DFT results

With PET-MAD-S 1.6 (machine-learned potential), we obtain for AgInAsCl (P3m1, #156) a conventional cell volume of 112.1 Å³ and a number of formula units Z of 1. Calculations on Mg<sub>4</sub>SSe<sub>3</sub> (I-42m, #121) with DFT (PBEsol) yield a cell volume V of 403.1 Å³ and a number of formula units Z of 2. Calculations on MoWS<sub>2</sub>Se<sub>2</sub> (P-6m2, #187) with PBE+D3(BJ) yield a unit-cell volume of 111.2 Å³, a number of formula units Z of 1 and a volume per atom of 18.53 Å³. Calculations on Li2MgHgSb2 (P-4m2) with DFT (PBEsol) yield a volume of the unit cell of 145.1 Å³ and a number of formula units Z of 1. With PBE+U, we obtain for NaCr11O17 (R3m) a unit cell volume (hexagonal axes, 87 atoms) of 1119 Å³. With r2SCAN+rVV10, we obtain for C<sub>19</sub>H<sub>14</sub>O<sub>2</sub>S<sub>3</sub> (P-1, #2) a unit cell volume (76 atoms) of 816.2 Å³ and a volume per atom of 10.74 Å³. Calculations on CuInGeTe<sub>3</sub>Se (P1, #1) with DFT (PBEsol) yield a cell volume of 199.1 Å³ and a number of atoms in the cell of 7. With revPBE, we obtain for rhombohedral PrAlO<sub>3</sub> a unit cell volume (hexagonal axes) of 336.9 Å³ and a number of atoms in the cell of 30. With DFT (r2SCAN), we obtain for KClO<sub>4</sub> (P4<sub>1</sub>2<sub>1</sub>2, #92) a volume of the conventional unit cell (24 atoms) of 352.1 Å³. With MACE-MPA-0 (machine-learned potential), we obtain for Ta<sub>2</sub>Se<sub>5</sub> (I4/mmm, #139) a unit cell volume of 563.4 Å³, a number of formula units Z of 2 and a volume per atom of 40.24 Å³. Calculations on Nd<sub>2</sub>Ru<sub>3</sub>Ge<sub>5</sub> (Ibam, #72) with DFT (r2SCAN) yield a unit cell volume (40 atoms) of 726.8 Å³. Calculations on AuMn (Pm-3m, #221) with MACE-MPA-0 (machine-learned potential) yield a conventional cell volume (2 atoms) of 33.29 Å³ and a volume per atom of 16.64 Å³. Calculations on RuP4 (C2221) with BLYP yield a cell volume (20 atoms) of 339.1 Å³ and a volume per atom of 16.95 Å³. Calculations on NaLaTiO<sub>4</sub> (P4/nmm, #129) with r2SCAN+U yield a cell volume of 185.6 Å³ and a number of formula units Z of 2. Calculations on orthorhombic-I HfO<sub>2</sub> with DFT (r2SCAN) yield a cell volume V of 265.2 Å³ and a number of formula units Z of 8. Calculations on Na<sub>3</sub>AlAs<sub>2</sub> (Ibam, #72) with vdW-DF3-opt2 yield a cell volume (24 atoms) of 573.8 Å³ and a volume per atom of 23.91 Å³.